compound; space group; case; theory; longest Y–X distance (X = first-shell neighbor) [angstrom]; strain perpendicular to the (100) plane [%]
YGaAl3N5; Imm2; +1.5% biaxial strain in the (100) plane; r2SCAN; 2.222; -0.781